DFT results

Within r²SCAN, Hf6Ni2N (C2/m) is found to have an electronic density of states at the Fermi level N(EF) of 0.69 per eV per atom. Within r²SCAN, melilite-type Be₂Y₂GeO₇ is found to have a Fröhlich coupling constant α for electrons of 2.13, an electron polaron binding energy Ep of 152 meV, a polaron mass for electrons of 0.82 m₀ and an averaged LO-phonon energy ELO of 69 meV. rhombohedral RhMoW₂ (R3̄m, #166) was studied in MACE-MPA-0 (machine-learned potential), where its min. optical phonon freq. at Γ (imag. as negative) equals -47.90 cm^-1. tetragonal ScTbSb (P4/nmm, #129) was studied in r2SCAN+rVV10, where its total moment (4f moments not included) equals 0.31 μB per formula unit, its μ₀M (excl. 4f moments) equals 0.048 T and its percentage spin polarisation at EF without 4f moments equals 27. Within GGA-PBEsol, rhombohedral LiN₃(112̄0) surface (R3̄m, #166) (8.1 Å thick) is found to have a surface ionisation energy of 5.92 eV. Within r²SCAN, ScPd4Al3 (R-3m) is found to have an intensity reflection coefficient at 450 nm of 45 %, an intensity reflection coefficient at 550 nm of 50 %, an intensity reflection coefficient at 633 nm of 51 % and an intensity reflection coefficient at 650 nm of 51 %. the Y₀.₇La₀.₃O₁.₅/4H-SiC interface was studied in dielectric-dependent PBE0 (remark: a learned potential made the glass), where its theoretical dielectric film band gap (Eg) equals 5.427 eV. Within GW (G0W0@r2SCAN), a sheet of MgCl2 (+1% biaxial strain in its plane) (remark: doubtful) is found to have a theoretical E_gap of 10.02 eV.